Calculated properties

Q: What does r2SCAN give for RbLiWO₄ (#159)?
A: The volume is 18.2 Å³/atom.

Q: What does PBEsol give for HfZrIr6Ge8 (Cm)?
A: The formation energy is -0.40 eV/atom.

Q: What does r2SCAN give for ZnGeTeO₆ (#149) (at 300 K)?
A: The lattice thermal conductivity (a) is 8.9 W/(m K), the lattice thermal conductivity (b) is 8.9 W/(m K) and the lattice thermal conductivity (c) is 5.6 W/(m K).

Task: estimate the r2SCAN+rVV10 result for molybdenum sulfoselenide (MoSeS) (#164) (at 300 K).
Answer: lattice thermal conductivity within one 100 nm grain (a) 28 W/(m K), lattice thermal conductivity within one 100 nm grain (b) 28 W/(m K) and lattice thermal conductivity within one 100 nm grain (c) 0.66 W/(m K)

Task: estimate the r2SCAN+U result for Na₂Cu₂(P₂O₇)F₂ (#15).
Answer: formation energy -2.21 eV/atom

Q: What does r2SCAN+U shifted to the HSE06 gap give for Na₂BiCrF₈ (#65)?
A: The onset of direct absorption at 1 per μm is 5.21 eV, the theoretical onset above band gap is 0.72 eV, the onset of direct absorption at 10 per μm is 6.98 eV, the direct absorption at 589 nm is 0.00 per μm and the efficiency of an ideal solar cell 0.5 μm thick by direct absorption is 0.0 %.

Q: What does r2SCAN give for Li₃₁Mg₈Mn₇N₂₈ (#1)?
A: The volume is 10.0 Å³/atom.

Task: estimate the rSCAN result for UFe₃B₂ (#191) (+4.5% biaxial strain in the (0001) plane).
Answer: density of states within about 0.2 eV of the Fermi level 0.742 states/eV per atom, energy relative to the unstrained cell 68.40 meV/atom and mean in-plane stress, positive in tension 21.36 GPa